formula	symmetry	case	method	thermopower at 300 K for a doping level of 1e+18 cm⁻³ [μV K⁻¹]	thermopower at 300 K for a doping level of 1e+19 cm⁻³ [μV K⁻¹]	thermopower at 300 K for a doping level of 1e+20 cm⁻³ [μV K⁻¹]	thermopower at 300 K for a doping level of 1e+21 cm⁻³ [μV K⁻¹]
Ba2S3Sr	P-3m1	mobile electrons	r²SCAN + spin-orbit coupling	-503	-307	-130	-32